Calculated properties

With PBEsol+DMFT, we obtain for MoWSe3Te (P3m1, trigonal) a largest lasting moment of a d shell in the paramagnet of 0.000 μB and a largest instantaneous moment of a d shell of 1.767 μB.

With r²SCAN+rVV10, we obtain for Cs4PaNp3S12 (Im-3m, cubic) a mean Bader basin volume (Cs) of 34.6 Å³, a mean Bader basin volume (Pa) of 18.6 Å³, a mean Bader basin volume (Np) of 18.3 Å³ and a mean Bader basin volume (S) of 30.0 Å³.

Calculations on C10H10O4S2 (P-1, triclinic) with r²SCAN+rVV10 yield an energy above hull of 164 meV/atom, a cohesive energy of 4.89 eV/atom and a density of 1.72 g/cm³.

Calculations on CsCl-type dysprosium antimonide with r²SCAN+rVV10 (remark: elastically unstable) yield an elastic constant (C11) of 92.7 GPa, an elastic constant (C12) of 61.8 GPa and an elastic constant (C44) of -39.3 GPa.

Calculations on the point defect Bi_In in indium gallium zinc oxide (ZnInGaO4) (R3m, rhombohedral) (under the most favorable growth conditions for the defect) with r²SCAN with HSE06 band edges (remark: further charges may be stable) yield a formation energy with Fermi level at valence band top (charge +2) of -2.39 eV, a formation energy with Fermi level at valence band top (charge +1) of -0.97 eV and a formation energy with Fermi level at valence band top (charge 0) of 0.66 eV.

Calculations on the GaAs(100)/LaPt5 interface with r²SCAN with HSE06 band edges (remark: this method failed its lab check) yield an electron barrier of 0.68 eV and a hole barrier of 0.55 eV.

Calculations on Ba2CoTaO6 (Immm, orthorhombic) with r²SCAN+U yield an electrons per atom (filled shells, O 2p) of 5.1 and a band centre from the valence band top (filled shells, O 2p) of -1.93 eV.

Calculations on NbVO5 (Cc, monoclinic) with r²SCAN+U yield an energy of formation of -2.66 eV/atom.